LuScIn2N4 (Cmmm)
functional: DFT (PBEsol)
cell volume V (Z = 2): 198.3 Å³

ordered HgSe0.75S0.25 (P3221)
functional: r2SCAN+rVV10
unit cell volume (24 atoms): 613.4 Å³
volume per atom: 25.56 Å³